With r2SCAN+rVV10, we obtain for double perovskite Cl6Cs2NaSm a splitting of the top two valence bands of 0.00 eV.
Calculations on monoclinic GeSe3Sr (space group C2/m) with r2SCAN+rVV10 yield a splitting of the top two valence bands of 0.44 eV.
Calculations on triclinic C12H24CdN10O10 (space group P-1) with r2SCAN+rVV10 yield a splitting of the top two valence bands of 0.00 eV.
Calculations on cubic Cl6Cs2LiTl (space group Fm-3m) with r2SCAN+rVV10 yield a splitting of the top two valence bands of 0.00 eV.
With r2SCAN+rVV10, we obtain for tetragonal Br4Cs2I2Te (space group I4/mmm) a splitting of the top two valence bands of 0.79 eV.
With r²SCAN, we obtain for triclinic AsBrCsF3 (space group P-1) a splitting of the top two valence bands of 0.04 eV.
With r²SCAN, we obtain for triclinic ordered Cs0.5Li3.5P2O7 (space group P-1) a splitting of the top two valence bands of 0.00 eV.
Calculations on monoclinic Br4Cs2Mg (space group P21/m) with r2SCAN+rVV10 yield a splitting of the top two valence bands of 0.01 eV.